{"compound": "orthorhombic Ca-Y-Zn compound CaY₂Zn₂", "space_group": "Cmcm", "method": "r²SCAN", "hyperbolic window width [eV]": 0.00, "absorptive part ε_2 of the interband dielectric function averaged from 800 to 2500 nm": 34}
{"compound": "hexagonal BaCdOSe", "space_group": "P6₃mc", "method": "GGA-PBEsol", "calculated bandgap [eV]": 1.58}
{"compound": "ZrTaSTe3", "space_group": "P3m1", "system": "-1.5% biaxial strain in the (0001) plane", "method": "SCAN+rVV10", "remark": "doubtful", "strain energy per atom [meV per atom]": 3.924}
{"compound": "hexagonal Ag-In-Bi compound Ag₆InBi", "space_group": "P-6m2", "method": "r²SCAN", "nearest-neighbour spacing d(Ag–Ag) [Å]": 2.88, "shortest Ag–In bond length [Å]": 2.99, "shortest Ag–Bi bond length [Å]": 3.05}